Ti5CO2N2 (R-3m); r²SCAN; Fermi-level DOS projected onto Ti 3d orbitals (per eV per Ti atom): 0.89; Fermi-level DOS projected onto C 2p orbitals (per eV per C atom): 0.055; Fermi-level DOS projected onto O 2p orbitals (per eV per O atom): 0.11; Fermi-level DOS projected onto N 2p orbitals (per eV per N atom): 0.12
Mo5PdRh6 (Immm, #71); r²SCAN; ħω_p (intraband, unscreened): 3.96 eV; lowest principal unscreened plasma frequency: 3.12 eV; lowest plasmon frequency: 9.91 eV; localised surface plasmon Q factor (−ε_1/ε_2) for 633 nm light: 0.27; solar absorptance α_s (opaque): 28 %; fraction of daylight transmitted by a 10-nm-thick film: 9 %
C18H16N2S2 (P-1); r²SCAN+rVV10; number of electrons in occupied 2p states per C atom: 2.8; occupied C 2p band centre relative to the VBM: -5.16 eV; number of electrons in occupied 1s states per H atom: 0.6; occupied H 1s band centre relative to the VBM: -5.58 eV; number of electrons in occupied 2p states per N atom: 3.2; occupied N 2p band centre relative to the VBM: -3.87 eV
(001) AgS2Y surface (P-42_1m, #113), 4.1 Å film; HSE; calculated VBM–CBM gap: 3.47 eV
AgAl3AsPS2 (Pmc2_1, #26), carriers: holes; HSE06 with spin-orbit coupling where it matters, at 300 K; hole density-of-states effective mass (HSE06): 0.97 m_e
Pt4RhZn5 (P4/mmm, #123); r²SCAN; imaginary part of the interband dielectric function at 3 eV: 11; imaginary part of the interband dielectric function at 5 eV: 5.9
Nb6RuIn (Pm-3); r²SCAN; optical reflectivity R at 450 nm: 61 %; optical reflectivity R at 550 nm: 65 %; optical reflectivity R at 633 nm: 68 %; optical reflectivity R at 650 nm: 69 %
Ru3Ta (P-6m2, #187); r²SCAN; volume: 14.6 Å³ per atom
O4SnV (Cmmm, #65); r²SCAN+U shifted to the HSE06 gap; RI at 589 nm (along a): 2.38; index of refraction along b at a wavelength of 589 nm: 2.19; index of refraction along c at a wavelength of 589 nm: 2.44
GeSi5W3 (Fmm2, #42), neutral W vacancy (next to 1 Ge and 9 Si), 27-atom cell, from the pure elements; GGA-PBEsol; E_f: 3.21 eV
Na3B7O12 (P-1); r²SCAN; electron mass 10° off the ab-plane normal: 0.59 m_e; electron m* at 12° relative to [110]: 0.70 m_e; electron m* at 23° relative to [1−10]: 0.72 m_e
single-layer ZrS3 in contact with Pt(111); r²SCAN+rVV10; rigid work of separation: 1.07 J/m²; interfacial spacing: 2.42 Å; contact work function: 5.85 eV; vacuum level shift on adding the 2D layer: -1.01 eV
Ge3Si3N8 (P3), Sn substituting for Ge (site 1 of 2), 1 in 6; r²SCAN (remark: doubtful); substitutional energy: 1.41 eV
S0.59Te0.22Ge0.19 glass; r²SCAN with HSE06's shift (remark: a learned potential made the glass; this method failed a lab check: Tauc gap, between like materials); calculated optical band gap (Tauc): 1.432 eV
O4PbS (Pnma, #62); r²SCAN+rVV10 (remark: has imaginary modes); most negative phonon frequency: -23 1/cm; upper limit of the phonon spectrum: 1251 1/cm
Ba5O6Sr (C2/m, #12), Sr vacancy; r²SCAN with HSE06 band edges (remark: further charges may be stable); number of unpaired spins in charge state -1: 1; number of unpaired spins in charge state -2: 0.00
GaPtZr6 (Pm-3, #200); r²SCAN; m(Zr): 0.04 μ_B
CdPd2Cu (Fm-3m), on the lattice of ZnPd2Cu; r²SCAN+rVV10; near-Fermi-level density of states (DOS, window half-width ≈ 0.2 eV): 0.182 states/eV per atom; average electron speed at the Fermi level: 9.777 10⁵ m/s
RhY3Zn (Fmmm, #69); r²SCAN; number of electrons in occupied 4d states per Y atom: 2.2; centre of gravity of the occupied Y 4d states with respect to the Fermi energy: -1.77 eV; number of electrons in occupied 4d states per Rh atom: 8.4; centre of gravity of the occupied Rh 4d states with respect to the Fermi energy: -2.76 eV; number of electrons in occupied 3d states per Zn atom: 9.9; centre of gravity of the occupied Zn 3d states with respect to the Fermi energy: -7.12 eV
AuInPdZr (F-43m, #216); r²SCAN; C44: 63.03 GPa; polycrystalline Poisson's ratio ν (Hill average): 0.409
ScRh2Zn (P4/mmm); r²SCAN; Fermi-level DOS projected onto Sc 3d orbitals (per eV per Sc atom): 0.19; Fermi-level DOS projected onto Rh 4d orbitals (per eV per Rh atom): 0.36; Fermi-level DOS projected onto Zn 3d orbitals (per eV per Zn atom): 0.010
CsF6HgLi (P3m1, #156); r²SCAN; lowest zone-centre optic mode frequency (negative when imaginary): -82.61 1/cm
SSe2Zr2 (R-3m, #166); r²SCAN+rVV10; shear modulus μ: 28 GPa; Young modulus: 71 GPa
Ca2GaPt2Sn3 (Cm, #8); GGA-PBEsol; volume: 21.4 Å³ per atom
Ga2SbSe4 (P4/nnc, #126), Se-site Cl, in the growth that favours it most; r²SCAN+rVV10 with HSE06 band edges; defect formation energy at mid-gap: 0.89 eV
Bi2RuSc3Y3 (P-62m, #189); r²SCAN+rVV10; principal component of the electric field gradient at the yttrium site: -4.61 ×10²¹ V/m²; quadrupole asymmetry parameter for yttrium: 0.31; principal component of the electric field gradient at the scandium site: 2.41 ×10²¹ V/m²; quadrupole asymmetry parameter for scandium: 0.38; absolute value of eQV_zz/h at the scandium nucleus: 12.8 MHz; highest pure quadrupole resonance frequency of scandium: 2.71 MHz
SrZr3CS5 (P-1); r²SCAN; density: 4.03 g/cm3; energy relative to competing phases: 102 meV/atom; cohesion energy: 5.85 eV atom⁻¹; N(E_F): 0.32 per eV per atom
CGaV2 MAX phase; r²SCAN; total e–ph coupling constant: 0.32; share of the total EPC constant due to the three lowest-frequency phonon branches: 14 %; SC transition temperature (Tc): 0.00 K; anisotropic T_c: 0.12 K; renormalized Sommerfeld coefficient γ_0(1 + λ_ep): 7.4 mJ/(K² mol of formula units); N(E_F) for both spins: 0.60 per eV per atom
Se0.72In0.14Ag0.09As0.05 glass; r²SCAN+rVV10 (remark: a learned potential made the glass); harmonic specific heat at 500 K: 0.285 J/(g K); harmonic specific heat at 600 K: 0.286 J/(g K)
NbRuTi (I4mm, #107); GGA-PBEsol (remark: without LO-TO splitting); top zone-centre optical mode: 308 1/cm
V6NiZn (Pm-3); r²SCAN (remark: the magnetic order is undecided); maximum local magnetic moment: 0.65 μ_B; magnetic polarization J: 0.00 T; absolute spin polarisation at the Fermi level: 0.00 %; energy by which FM order is favored over the best competing order: -1 meV per magnetic atom
Sr3BCNCl2 (Pnma); r²SCAN; highest polar longitudinal optical phonon frequency: 1593 1/cm